DFT results

Calculations on InGaUCl6 [P-31c] with r2SCAN+U yield an E above hull of 122 meV per atom and a ρ_calc of 3.46 g cm⁻³. Calculations on RbY5Po8 [C2/m] with r2SCAN+rVV10 yield an E above hull of 18 meV per atom, an E_coh of 4.35 eV/atom, a ρ_calc of 6.77 g cm⁻³ and a formation energy per atom including spin-orbit coupling of -1.228 eV/atom. Calculations on Ca3Sm2PuN6 [C2/m] with r²SCAN (remark: 4f levels left out) yield an E above hull of 14 meV per atom, a ρ_calc of 6.82 g cm⁻³ and a total mag. moment w/o 4f contribution of 2 μB per formula unit. With r²SCAN, we obtain for Sr2WO5 [Cmcm] an E above hull of 161 meV per atom, an E_coh of 6.03 eV/atom, a ρ_calc of 5.45 g cm⁻³ and a formation energy per atom including spin-orbit coupling of -2.802 eV/atom.